Calculated properties

## (101)-oriented Ca4ZnO5 surface (space group C2/m, #12)
r2SCAN meta-GGA results
VBM depth below vacuum: 4.27 eV

## Ba2PdIrO6 (space group C2/m, #12)
r2SCAN meta-GGA results
number of 5p electrons per barium atom in filled states: 5.9
occupied Ba 5p band centre relative to the VBM: -12.14 eV
number of 4d electrons per palladium atom in filled states: 8.0
occupied Pd 4d band centre relative to the VBM: -4.63 eV
number of 5d electrons per iridium atom in filled states: 6.6
occupied Ir 5d band centre relative to the VBM: -3.78 eV

## NaLiAs2S4 (space group P1)
r2SCAN meta-GGA results
electron effective mass: 0.50 mₑ

## Cs2NaPuCl6 (space group Fm-3m)
r²SCAN+U results
principal component of the electric field gradient at the cesium site: 0.033 ×10²¹ V/m²
Cs quadrupolar asymmetry parameter ηQ: 0.00
absolute value of eQV_zz/h at the cesium nucleus: 0.0028 MHz
maximum cesium nuclear quadrupole resonance (NQR) frequency: 0.0006 MHz
principal component of the electric field gradient at the sodium site: -0.077 ×10²¹ V/m²
Na quadrupolar asymmetry parameter ηQ: 0.00

## (001)-oriented GdAl22O34 surface (space group P-1, #2), top layer half a plane of GdO2, then 2 Al, from the bulk band edges
HSE06 hybrid DFT results
surface electron affinity χ: 1.90 eV

## Sr4ZnO5 (space group Pca21)
r2SCAN meta-GGA results
E_form: -2.69 eV/atom

## ZnSc2GeO6 (space group R3, #146), T/K = 300
r2SCAN meta-GGA results
50% quantile of the κL-weighted phonon frequency distribution for a 100 nm grain size: 83 cm⁻¹
90% quantile of the κL-weighted phonon frequency distribution for a 100 nm grain size: 259 cm⁻¹

## Sr2AuAl7 (space group P-4m2, #115)
r2SCAN meta-GGA results
density of states at the Fermi level with spin-orbit coupling: 0.22 per eV per atom

## Nd2TeS2 (space group P-3m1, #164)
r²SCAN+rVV10 results
B/G ratio: 2.53
longitudinal elastic wave velocity (vl): 4.18 km/s
shear wave velocity: 2.13 km/s
Debye sound velocity vD: 2.38 km/s
Debye temperature: 232 K
minimum lattice contribution to the thermal conductivity: 0.50 W/(m·K)

## RbSiH3 (space group P21/m)
r²SCAN shifted to the HSE06 gap results
optical absorption edge at 1 μm⁻¹ (direct transitions only): 3.08 eV
calculated blueshift of the absorption onset from the bandgap: 0.26 eV
optical absorption edge at 10 μm⁻¹ (direct transitions only): 3.15 eV
absorption coefficient at 589 nm from direct transitions: 0.00 per μm
ideal PCE at 0.5 μm absorber thickness (direct transitions only): 3.3 %

## Ca4MgF10 (space group I4/m, #87), free carriers (electrons)
r²SCAN with spin–orbit coupling results
thermoelectric power at 600 K and a carrier density of 1e+18 cm⁻³: -511 uV/K
thermoelectric power at 600 K and a carrier density of 1e+19 cm⁻³: -314 uV/K
thermoelectric power at 600 K and a carrier density of 1e+20 cm⁻³: -136 uV/K

## amorphous 60.4HfO2–35.4SiO2–4.2Ta2O5 (mol%)
r²SCAN with HSE06's shift results
remark: a learned potential made the glass
calculated Tauc-plot optical bandgap: 5.162 eV
RI at 633 nm: 1.876

## AlGeP (space group P3m1, #156)
r2SCAN meta-GGA results
aa component of the lattice thermal conductivity tensor at room temperature (BTE with r2SCAN force constants): 54.84 W/(m·K)
κ_lat,b (300 K, BTE, r2SCAN): 54.84 W/(m·K)
c-axis phonon thermal conductivity κph at room temperature (Boltzmann transport equation, r²SCAN meta-GGA): 30.69 W/(m·K)
phonon MFP at 50% of cumulative κL at room temperature from the Boltzmann transport equation with r2SCAN: 157.1 nm
κL (avg., isotopically pure, 300 K, r2SCAN-BTE): 50.63 W/(m·K)
4-phonon to total scattering rate ratio for heat-carrying modes (phonon BTE, r2SCAN, 300 K): 7.0 %

## BaCdSn2Se4 (space group C2/m, #12)
DFT (PBEsol) results
lowest Γ-point phonon frequency excluding acoustic modes (imaginary reported as negative): 50.25 cm⁻¹

## MgZrPt4Zn2 (space group P4/mmm, #123)
r2SCAN meta-GGA results
remark: elastically unstable
stiffness coefficient c11: 273 GPa
stiffness coefficient c12: 98.5 GPa
stiffness coefficient c13: 128 GPa
stiffness coefficient c33: 311 GPa
stiffness coefficient c44: 62.1 GPa
stiffness coefficient c66: -2.5 GPa

## TiSnS4 (space group P222_1, #17)
AM05 results
remark: doubtful: it includes the strain energy of another functional's geometry
E_form: -0.61 eV/atom